Task: estimate the DFT-r2SCAN result for Sr2PdH4 (Pnma).
Answer: mean Bader basin volume (Sr) 19.3 Å³, mean Bader basin volume (Pd) 23.9 Å³ and mean Bader basin volume (H) 9.7 Å³

Q: What does DFT-r2SCAN give for the tetragonal TaRuPd2(001) surface (P4/mmm) (half a layer of Pd termination above TaRu)?
A: The outer atoms move out from slab middle (Pd) is -0.24 Å.

Q: What does DFT-HSE06 give for the orthorhombic LaY2TaO7(001) surface (Cmcm) (Y2O3 termination above 2 O, from the bulk band edges)?
A: The surface electron affinity is 0.60 eV.

Task: estimate the DFT-r2SCAN result for hexagonal Sr6GaN5 (P63/mcm).
Answer: Frohlich binding (hole) 149 meV and Frohlich binding (electron) 56 meV

Q: What does SevenNet-l3i5 (machine-learned potential) give for Cd4OS3 (Pmn21)?
A: The shear modulus (Hill average) is 16.16 GPa, the Young's modulus (Hill average) is 44.55 GPa, the Poisson's ratio (Hill average) is 0.379, the longitudinal speed of sound in a polycrystal is 4.085 km/s, the transverse speed of sound in a polycrystal is 1.805 km/s and the elastic Debye temperature is 211.7 K.

Task: estimate the DFT-r2SCAN result for ScAg7 (Fm-3m).
Answer: elastic constant (C11) 124 GPa, elastic constant (C12) 84.9 GPa and elastic constant (C44) 52.1 GPa

Q: What does r²SCAN shifted to the HSE06 gap give for orthorhombic Pb2MgO5 (Cmcm)?
A: The computed onset above band gap is 0.67 eV, the onset of direct absorption at 10 per μm is 2.68 eV, the direct absorption at 589 nm is 0.79 per μm and the efficiency of an ideal solar cell 0.5 μm thick by direct absorption is 14.1 %.

Task: estimate the DFT-r2SCAN result for rhombohedral calcium hafnium oxide (R-3c).
Answer: electrons per atom (filled shells, Hf 5d) 1.8, band centre from the valence band top (filled shells, Hf 5d) -2.87 eV, electrons per atom (filled shells, O 2p) 5.1 and band centre from the valence band top (filled shells, O 2p) -1.78 eV

Task: estimate the DFT-r2SCAN result for Ba2Ru7O18 (P-1) (remark: without LO-TO splitting).
Answer: top optical phonon 757 cm⁻¹

Q: What does DFT-r2SCAN give for the trigonal CsScMnBr6(11-20) surface (P312) (13.6-Å-thick slab)?
A: The largest spin moment on one atom is 4.611 μB.

In the lab, Ac (fcc, Fm-3m) shows a density of 10.1 g/cm³.
Q: What does DFT-r2SCAN give for face-centered cubic actinium?
A: The density is 8.14 g/cm³, the energy above competing phases is 18 meV/atom, the cohesive energy is 3.53 eV/atom and the states at Fermi level is 1.88 per eV per atom.

Q: What does HSE06 with spin–orbit coupling give for tetragonal Ba3Hf2Se7 (I4/mmm)?
A: The undoped Seebeck coefficient with scattering by density of states (600 K) is -799 μV/K and the undoped Seebeck coefficient with scattering by density of states (900 K) is -566 μV/K.

Q: What does r²SCAN+U give for columbite-type NiV2O6 (Pbcn) (at 600 K)?
A: The median free path (heat carriers) is 11 nm, the median speed (heat carriers) is 3.7 km/s and the median lifetime (heat carriers) is 2.4 ps.

Task: estimate the r²SCAN+rVV10 result for NH4Cl·NH3 (Pca21).
Answer: mean electron mass 0.54 electron masses

Task: estimate the r²SCAN+rVV10 result for rhombohedral K3Y3NpS8 (R-3m).
Answer: largest spin moment within a sphere 2.92 μB

Task: estimate the r²SCAN with spin–orbit coupling result for monoclinic Hf2Rh2BiSb (Pm).
Answer: r2SCAN gap with the coupling 1.09 eV

Q: What does DFT-r2SCAN give for Ca3Ni2Ga2 (Pbcm)?
A: The computed band gap is 0.00 eV.

Q: What does DFT-r2SCAN give for tetragonal TiFe2Al5 (I4/mmm)?
A: The plasma frequency is 3.25 eV, the rms Fermi velocity is 3.46 ×10⁵ m/s, the resistivity times mean free path is 20.0 ×10⁻¹⁶ Ω m², the lowest plasma frequency is 2.28 eV, the highest plasma frequency is 3.64 eV and the resistivity times mean free path along best axis is 16.6 ×10⁻¹⁶ Ω m².

Task: estimate the r²SCAN+rVV10 result for P-6m2 TaN(10-10) on P4/mmm TiAl(110).
Answer: work of separation 3.40 J/m², shortest distance across 1.92 Å and contact potential 1.35 eV

Task: estimate the PBEsol+DMFT result for the cubic YRhSb(110) surface (F-43m) (4.6-Å-thick slab).
Answer: computed band gap 0.00 eV

Task: estimate the r²SCAN+rVV10 with HSE06 band edges result for the BN(0001) (P63/mmc)/BaSiO3(001) (P212121) heterojunction.
Answer: valence offset (film less substrate) 1.09 eV and conduction offset (film less substrate) 0.15 eV

Q: What does r²SCAN+U+rVV10 give for triclinic KCaCu2Cl6 (P-1)?
A: The energy of formation is -1.56 eV per atom.

Q: What does DFT-r2SCAN give for monoclinic Sc6Al4N3 (C2/m)?
A: The density is 3.45 g/cm³, the energy above competing phases is 112 meV/atom, the cohesive energy is 5.25 eV/atom and the states at Fermi level is 0.42 per eV per atom.

Q: What does DFT-r2SCAN give for a random alloy of Gd0.625Y0.375TaO4 (C2/c)?
A: The mixing energy is 0.7 meV/atom, the interaction parameter is 0.018 eV per shared site, the density is 8.34 g/cm³ and the volume above Vegard's law is 0.0 %.

Q: What does MACE-MPA-0 (machine-learned potential) give for neutral hydrogen in an interstitial position in orthorhombic HfCuGaAl (Pmmm) (32-atom supercell, elemental reference states)?
A: The defect formation energy is 0.23 eV.

Task: estimate the DFT-r2SCAN result for Ti6GaP2 (P-62m).
Answer: plasma frequency 2.30 eV, rms Fermi velocity 3.02 ×10⁵ m/s, resistivity times mean free path 28.8 ×10⁻¹⁶ Ω m², lowest plasma frequency 1.75 eV, highest plasma frequency 3.12 eV and resistivity times mean free path along best axis 16.1 ×10⁻¹⁶ Ω m²

Q: What does r²SCAN+rVV10 give for orthorhombic Cs4Cu2BiAs (Amm2)?
A: The computed least direct gap with spin-orbit coupling is 1.19 eV.

Q: What does DFT-r2SCAN give for monoclinic InSn4Bi (C2/m)?
A: The interband ε2 (0.5 eV) is 106, the interband ε2 (0.75 eV) is 59, the interband ε2 (1 eV) is 38, the interband ε2 (1.25 eV) is 35, the interband ε2 (1.5 eV) is 29 and the interband ε2 (2 eV) is 28.

Task: estimate the r²SCAN+U result for Ba2GaUO6 (Fm-3m).
Answer: nearest neighbours (Ga–O) 2.02 Å, nearest neighbours (U–O) 2.15 Å and nearest neighbours (Ba–O) 2.95 Å

Task: estimate the DFT-r2SCAN result for tetragonal Sr2Pd5As2 (P4/mmm).
Answer: mean Bader basin volume (Sr) 17.5 Å³, mean Bader basin volume (Pd) 20.9 Å³ and mean Bader basin volume (As) 20.3 Å³

Task: estimate the r²SCAN+rVV10 result for La2Si2O7(001) (P21/c)/AlAs(100) (F-43m), coincidence cell 2.
Answer: work of separation 1.07 J/m², shortest distance across 1.76 Å and interface dipole -2.18 eV

Task: estimate the MACE-MPA-0 (machine-learned potential) result for hexagonal dihafnium sulfide (P63/mmc) (ε_biax = -1.5% in the (0001) plane).
Answer: lowest optical phonon at the zone centre (negative if imaginary) 59.38 cm⁻¹